DFT results

ScNb4C4 in I4/m, no. 87 | DFT (r2SCAN) | elastic constant C16 29.2 GPa
Ti5NbC3 in P31m | DFT (r2SCAN) | average volume per atom 13.3 Å³/atom
CaLaCrTaO6 in Pc | hybrid DFT (HSE06) | theoretical Eg^dir 2.94 eV | theoretical Eg^SOC 2.90 eV
CsRb4GeAs3 in Pnma, no. 62, temperature: 300 | Boltzmann equation in r2SCAN | average κL at 300 K (BTE, r2SCAN) 0.37 W m⁻¹ K⁻¹ | smallest principal value of the lattice thermal conductivity tensor at 300 K from the Boltzmann transport equation with r²SCAN 0.28 W m⁻¹ K⁻¹ | ratio of maximum to minimum directional lattice thermal conductivity at 300 K from the Boltzmann transport equation with the r2SCAN functional 1.71 | mode-averaged phonon linewidth normalized by frequency at 300 K with the r2SCAN meta-GGA 4.6 % | relative coherence contribution to the lattice thermal conductivity at 300 K (r2SCAN) 37 %
InGaAs2(110) covered by HfSi | DFT (r2SCAN) | interfacial energy σ 1.00 J/m^2
B6C in R-3m, no. 166 | DFT (r2SCAN) | theoretical density 2.36 g/cm³ | ΔE vs. competing phases 54 meV atom⁻¹ | crystal binding energy relative to isolated atoms 6.41 eV/atom | electronic density of states at the Fermi level N(EF) 0.08 per eV per atom
Ag6InSb in P4/mmm | DFT (r2SCAN) | interband part of Im ε(ω) at a photon energy of 3 eV 8.8 | interband part of Im ε(ω) at a photon energy of 5 eV 4.3
CaZnAl2 in Cmcm, no. 63 | DFT (r2SCAN) | maximum ρλ over the transport axes 44.9 ×10⁻¹⁶ Ω m²
full-Heusler MgPd2Sb(110), t_film = 4.6 Å | MGGAC | electronic DOS in a window of about ±0.2 eV centered on the Fermi energy 0.423 states/eV per atom
Ag4Cu5, film with its surfaces parallel to the (001) planes, approximately 12 Å thick, {531} in cubic notation, with aluminum replacing the outermost silver | hybrid DFT (HSE06) | work function 4.27 eV
W3NiB3 in Cmcm, no. 63 | DFT (r2SCAN) | elastic constant C11 574 GPa | elastic constant C12 262 GPa | elastic constant C13 227 GPa | elastic constant C22 600 GPa | elastic constant C23 194 GPa | elastic constant C33 628 GPa
Au4Al in I4/m | DFT (r2SCAN) | Fermi-level DOS including spin-orbit effects 0.26 per eV per atom
InAl4As4Sb in R3m, no. 160 | SCAN | harmonic mean of the directional hole effective masses 0.250 m_e
ZnMnO2 in Pca21, no. 29 | r2SCAN+U | formation enthalpy -1.83 eV/atom
RuO2 in Pa-3, (221) surface | DFT (r2SCAN) | surface energy 1.71 J/m^2
Ti2Fe3Ge in P63/mmc, no. 194 | DFT (r2SCAN) | μ_0M_s 0.60 T | Fermi-level spin polarization 34 %
HfSiO4 in I41/amd, no. 141, lanthanum–yttrium complex (La_Hf–Y_Hf) | hybrid DFT (HSE06) (remark: shallow levels aren't counted) | lowest stable charge state q_min -2 e
Al4BP5 in I-4m2, no. 119 | hybrid DFT (HSE06) | theoretical minimum direct energy gap 1.783 eV | harmonic mean of the directional hole effective masses 0.365 m_e
Gd3BiO4I4 in Amm2 | r2SCAN+rVV10 | Weiss temperature -18 K
Ti2NbMoS8 in Pmm2, no. 25 | hybrid DFT (HSE06) | theoretical band gap 0.00 eV
Ca6AgGa in I4/mmm, no. 139 | DFT (r2SCAN) | mean net atomic charge of Ca from Bader analysis 0.69 e | mean net atomic charge of Ag from Bader analysis -1.97 e | mean net atomic charge of Ga from Bader analysis -2.19 e
GaSb0.9375As0.0625/Ga0.125Al0.875Sb grown on AlSb(110) | HSE06 + SOC | conduction-band edge of Ga0.125Al0.875Sb above that of GaSb0.9375As0.0625 0.732 eV | valence-band edge of GaSb0.9375As0.0625 above that of Ga0.125Al0.875Sb 0.422 eV | theoretical band gap of GaSb0.9375As0.0625 0.313 eV | theoretical band gap of Ga0.125Al0.875Sb 1.467 eV
Ti8ZnC4 in C2/m, no. 12 | DFT (r2SCAN) | interband part of Im ε(ω) at a photon energy of 0.5 eV 58 | interband part of Im ε(ω) at a photon energy of 0.75 eV 38 | interband part of Im ε(ω) at a photon energy of 1 eV 32 | interband part of Im ε(ω) at a photon energy of 1.25 eV 22 | interband part of Im ε(ω) at a photon energy of 1.5 eV 18 | interband part of Im ε(ω) at a photon energy of 2 eV 14
ErBi2O4Br in P4/mmm, no. 123, positive charge carriers (holes) | r2SCAN + SOC | max. power factor/τ (Seebeck magnitude ≥ 100 μV/K, T = 300 K) 13 ×10¹⁰ W/(m K² s)
Ca2Ni3Cu4 in Fmmm, no. 69 | DFT (r2SCAN) (remark: elastically unstable) | elastic constant C11 174 GPa | elastic constant C12 74.1 GPa | elastic constant C13 56.0 GPa | elastic constant C22 131 GPa | elastic constant C23 48.4 GPa | elastic constant C33 190 GPa
AlAs(110) covered by Ru2Si | DFT (r2SCAN) | interfacial energy σ 0.73 J/m^2
Cr2Ru3Rh4 in P-1, no. 2 | DFT (r2SCAN) | Cr 3d projected DOS at the Fermi level (states/eV per Cr atom) 0.79 | Ru 4d projected DOS at the Fermi level (states/eV per Ru atom) 0.89 | Rh 4d projected DOS at the Fermi level (states/eV per Rh atom) 0.79
V2O3F in Amm2, no. 38 | r2SCAN+U | hull distance 2 meV atom⁻¹ | theoretical density 4.41 g/cm³; vs experiment: V2O3F (rutile, P42/mnm): density 4.57 g/cm³ (X-ray density, X-ray cell)
AgInAl4Se8 in C2, no. 5 | hybrid DFT (HSE06) | theoretical Eg^dir 1.77 eV | theoretical Eg^SOC 1.73 eV
face-centered cubic Al(100) deposited on orthorhombic La3TaO7(001) | r2SCAN+rVV10 | shortest interatomic distance across the interface 1.78 Å | potential step due to the interface dipole 1.40 eV
InTeF in P-1 | vdW-DF | theoretical minimum direct energy gap 1.036 eV
Ca4IrGa3 in Pmm2, no. 25 | DFT (r2SCAN) | reflection dip wavelength λ_dip 450 nm | minimum reflectance of the dip 44 %